First-principles data

With r²SCAN+U, we obtain for BaV$_2$P$_4$O$_{14}$ (P-1, triclinic) (600 K) a median free path (heat carriers) of 5.4 nm, a median speed (heat carriers) of 2.6 km/s and a median lifetime (heat carriers) of 2.3 ps.

Calculations on CoMgTeO$_6$ (P-31c, trigonal) (600 K) with r²SCAN+U yield a median free path (heat carriers) of 13 nm, a median speed (heat carriers) of 3.5 km/s and a median lifetime (heat carriers) of 3.2 ps.

With DFT (r2SCAN), we obtain for Ga$_5$CuO$_8$ (F-43m, cubic) (300 K) a median free path (heat carriers) of 14 nm, a median speed (heat carriers) of 2.9 km/s and a median lifetime (heat carriers) of 4.9 ps.

With DFT (r2SCAN), we obtain for UCuO$_4$ (P2$_1$/c, monoclinic) (300 K) a median free path (heat carriers) of 37 nm, a median speed (heat carriers) of 2.5 km/s and a median lifetime (heat carriers) of 13 ps.

Calculations on half-Heusler ZrPdPb (F-43m) (at 300 K) with DFT (r2SCAN) yield a median free path (heat carriers) of 100 nm, a median speed (heat carriers) of 2.1 km/s and a median lifetime (heat carriers) of 34 ps.

With DFT (r2SCAN), we obtain for SmKP$_4$O$_{12}$ (C2/c, monoclinic) (300 K) a median free path (heat carriers) of 5.0 nm, a median speed (heat carriers) of 2.2 km/s and a median lifetime (heat carriers) of 2.2 ps.

Calculations on BaSiO$_3$ (C2/c, monoclinic) (600 K) with DFT (r2SCAN) yield a median free path (heat carriers) of 21 nm, a median speed (heat carriers) of 2.5 km/s and a median lifetime (heat carriers) of 8.1 ps.

With r²SCAN+rVV10, we obtain for As$_2$SeS$_2$ (P2$_1$/c, monoclinic) (300 K) a median free path (heat carriers) of 28 nm, a median speed (heat carriers) of 1.7 km/s and a median lifetime (heat carriers) of 14 ps.